## SrCeV2O8 in I-4m2, tetragonal
r2SCAN meta-GGA results
elastic constant C11: 197 GPa
elastic constant C12: 42.1 GPa
elastic constant C13: 67.8 GPa
elastic constant C33: 300 GPa
elastic constant C44: 35.7 GPa
elastic constant C66: 8.6 GPa

## Sc3In/AlN (0001) stack
r2SCAN meta-GGA results
interface energy per unit area: -0.36 J/m^2

## Sc4RuRh3 in Pmmm, orthorhombic
r2SCAN meta-GGA results
elastic constant C44: 89.1 GPa
elastic constant C55: 57.9 GPa
elastic constant C66: 58.1 GPa

## InYPd5AsP in P4mm
r2SCAN meta-GGA results
volumetric mass density: 9.256 g/cc
avg. NN distance r_NN: 2.578 angstrom
unit-cell parameter a: 4.154 angstrom
lattice parameter c: 8.752 angstrom
mean distance d_avg of the 12 nearest atoms from the In site: 2.889 angstrom

## Sr2HfGeO6 in P4/mmm, (001) surface, ending in HfO2 over SrO, from the bulk band edges
HSE06 hybrid DFT results
surface ionization potential: 6.01 eV

## Sr2Zn3As2O2 in I4/mmm, tetragonal
r2SCAN meta-GGA results
band gap pressure coefficient: -8.7 meV/GPa
calculated ∂E_g/∂(ln V): 0.62 eV
calculated direct-gap volume deformation potential a_V: 0.32 eV
bulk modulus of elasticity: 70.9 GPa

## wolframite-type InVO4 in P2/c, In vacancy
HSE06 hybrid DFT results
charge-state transition level (3+/2+) referenced to the VBM: 0.05 eV
charge-state transition level (3+/2+) under the CBM: 2.99 eV
charge-state transition level (2+/+) referenced to the VBM: 1.26 eV
charge-state transition level (2+/+) under the CBM: 1.77 eV
charge-state transition level (+/3-) referenced to the VBM: 1.60 eV
charge-state transition level (+/3-) under the CBM: 1.43 eV

## Mg3Rh2AgIn3 in P-62m, hexagonal
r2SCAN meta-GGA results
orbital-resolved DOS at E_F for Rh 4d (eV⁻¹ per Rh atom): 0.64
orbital-resolved DOS at E_F for Ag 4d (eV⁻¹ per Ag atom): 0.029
orbital-resolved DOS at E_F for In 5s (eV⁻¹ per In atom): 0.065
orbital-resolved DOS at E_F for In 5p (eV⁻¹ per In atom): 0.45